Ag5Ca2 in Ibam; r²SCAN; conventional cell volume (Z = 4): 608.4 Å³
HgOSiSn in R3m; GGA-PBE; volume of the conventional unit cell (hexagonal axes, Z = 3): 288.1 Å³; volume per atom: 24.01 Å³
rock-salt PbSe in Fm-3m; r²SCAN+rVV10; conventional cell volume (Z = 4): 231.4 Å³
hcp Ar; rVV10 (remark: doubtful: two programs disagree under rVV10); volume of the unit cell: 69.33 Å³; number of atoms in the cell: 2
HfSi4TiV2 in Pmmm; GGA-PBEsol; unit cell volume: 112.6 Å³; number of formula units Z: 1
CaLaScCu6 in P6/mmm; GGA-PBEsol; cell volume V: 319.1 Å³; number of formula units Z: 2
CdTe4Zn3 in P-43m; SCAN; cell volume: 238.5 Å³; number of atoms in the cell: 8
IKPdS6 in P312; MACE-MPA-0 (machine-learned potential); conventional cell volume (9 atoms): 265.9 Å³
Ca2NRuZn in P4/mmm; r²SCAN; volume of the unit cell (5 atoms): 93.70 Å³; volume per atom: 18.74 Å³
O7Rb6Si2 in P21/c; r²SCAN; unit cell volume: 573.0 Å³; number of atoms in the cell: 30
α-cristobalite O2Si; rSCAN; cell volume V (Z = 4): 171.8 Å³
Cl5CuRb3 in C2/c; r²SCAN+rVV10; conventional cell volume (36 atoms): 1044 Å³; volume per atom: 28.99 Å³
B4Fe3Mn4 in P-4m2; r²SCAN; cell volume: 102.0 Å³; number of atoms in the cell: 11; volume per atom: 9.270 Å³
C2F4 in P21/c; rev-vdW-DF2; unit-cell volume (12 atoms): 155.2 Å³; volume per atom: 12.93 Å³
BLi2NO in Pmmn; r²SCAN; cell volume (Z = 4): 173.8 Å³
CrAu5 in C2/m; optB88-vdW; unit cell volume (Z = 2): 211.4 Å³
Al2Se4Zn in Ama2; GGA-PBE; cell volume (Z = 4): 697.9 Å³
SeSn3Te2 in P-3m1; GGA-PBE; volume of the conventional unit cell (6 atoms): 186.7 Å³; volume per atom: 31.12 Å³
Al2Ga2O5 in C2/c; HSE; unit cell volume (36 atoms): 493.9 Å³
pyrite-type SnO2 in Pa-3; r²SCAN; unit cell volume (12 atoms): 133.4 Å³
AgCuSb in F-43m; r²SCAN; volume of the unit cell (Z = 4): 233.6 Å³
CaH12O6Br2 in P321; LAK; cell volume V: 221.9 Å³; number of atoms in the cell: 21
Ni6SnTe2 in I4mm; r²SCAN; cell volume V: 272.2 Å³; number of atoms in the cell: 18
MoW4 in Fmmm; EAM (force field); cell volume: 316.9 Å³; number of formula units Z: 4